Computed values

Within r²SCAN+rVV10, La₅PdSe₄ (I4/mmm) is found to have a G of 32.7 GPa, a modulus of elasticity in tension of 85.3 GPa, a Poisson's ratio of 0.31, a D_calc of 6.61 g/cm^3, a bulk modulus of 73.3 GPa and an A^U of 1.8. Within DFT (r2SCAN), TaMn2Pd9 (P4/mmm) is found to have an average volume per atom of 15.0 Å3/atom.